Q: What does HSE06 give for a (010)-cut slab of Pd$_{5}$Fe (thickness of about 11 Å, with substitution of the outermost Pd by Ni)?
A: The spin polarization P close to the Fermi level is -38.19 % and the maximum site-projected spin moment is 3.717 μ_B.